{"compound": "CrAu5", "space_group": "Cmmm", "system": "on the lattice of WAu5", "method": "DFT-PBEsol", "lowest optical phonon at the zone centre (negative if imaginary) [cm⁻¹]": 60.32}
{"compound": "chalcopyrite AgAlSe2", "space_group": "I-42d", "method": "DFT-r2SCAN", "mean linear thermal expansion (1000 K) [ppm/K]": 7.3, "mean linear thermal expansion (1300 K) [ppm/K]": 7.4}
{"compound": "BaPdCr2O8", "space_group": "P-3", "system": "Cr(2p) photoemission peak, reference: chromium, in space group 229", "method": "DFT-r2SCAN", "binding energy from the valence band top [eV]": 576.87, "binding energy shift [eV]": 2.61, "initial state part of the shift [eV]": 1.56, "screening part of the shift [eV]": 1.06}
{"compound": "Cu3TaSe3S", "space_group": "R3m", "method": "DFT-r2SCAN", "quadrupole coupling size (Ta) [MHz]": 192, "highest NQR line (Ta) [MHz]": 41.1, "field gradient Vzz (Se) [×10²¹ V/m²]": -7.52, "field gradient's asymmetry (Se)": 0.13, "field gradient Vzz (S) [×10²¹ V/m²]": -4.50, "field gradient's asymmetry (S)": 0.00}
{"compound": "Cu2SnTe3", "space_group": "Imm2", "system": "hole-type charge carriers", "method": "HSE06 with spin–orbit coupling", "highest power factor over relaxation time (with a coefficient of at least 100 microvolt per K, 600 K) [×10¹⁰ W/(m K² s)]": 14, "highest power factor over relaxation time (with a coefficient of at least 100 microvolt per K, 900 K) [×10¹⁰ W/(m K² s)]": 29}
{"compound": "La2InSb", "space_group": "Cmcm", "method": "r2SCAN+rVV10", "mean Bader basin volume (La) [Å³]": 26.2, "mean Bader basin volume (In) [Å³]": 38.2, "mean Bader basin volume (Sb) [Å³]": 46.2}
{"compound": "Sc5Ga2", "space_group": "Ibam", "method": "DFT-r2SCAN", "field gradient Vzz (Ga) [×10²¹ V/m²]": 1.82, "field gradient's asymmetry (Ga)": 0.42, "quadrupole coupling size (Ga) [MHz]": 7.54, "highest NQR line (Ga) [MHz]": 3.88}
{"compound": "CdZn7Se8", "space_group": "F-43m", "system": "Se on Zn's site, site 24g at 0.0 0.25 0.25", "method": "r2SCAN with HSE06 band edges", "remark": "further charges may be stable", "emission width at 300 K (electron capture at charge +1) [eV]": 0.36}